Ba24CoV7O40 (Imm2, #44) by r2SCAN+U → unit cell volume 2526 Å³, number of formula units Z 2, volume per atom 17.54 Å³
KBiZr2O6 (Pmm2, #25) by MACE-MPA-0 (machine-learned potential) → unit cell volume 151.0 Å³, number of formula units Z 1
Sc2OsAu (P4/mmm, #123) by GGA-PBEsol → volume of the conventional unit cell (Z = 1) 69.80 Å³
BiSb3Te6 (R3m, #160) by LDA → cell volume (hexagonal axes) 954.1 Å³, number of atoms in the cell 30
Ti2PtNiSi4 (Pm, #6) by LDA → unit cell volume (8 atoms) 113.3 Å³
Ti2Ta2O9 (Cmmm, #65) by r²SCAN → cell volume (26 atoms) 329.9 Å³, volume per atom 12.69 Å³
K5AsS4Cl2 (Amm2, #38) by r2SCAN+rVV10 → unit-cell volume (24 atoms) 733.0 Å³, volume per atom 30.54 Å³
Na2CdI4 (I-42m, #121) by B3LYP+SOC → volume of the conventional unit cell 725.2 Å³, number of formula units Z 2
Na3BS3 (C2/c, #15) by r²SCAN → unit cell volume 569.0 Å³, number of formula units Z 4, volume per atom 20.32 Å³
Sc2GeSiO7 (Cm, #8) by rigid-ion Morse (force field) → unit cell volume (Z = 2) 266.9 Å³, volume per atom 12.13 Å³
MgHg3S2Te2 (R3m) by r²SCAN → volume of the unit cell (hexagonal axes) 723.7 Å³, number of formula units Z 3, volume per atom 30.15 Å³
Cu7Ag (P-6m2, #187) by SevenNet-l3i5 (machine-learned potential) → cell volume V (Z = 1) 100.7 Å³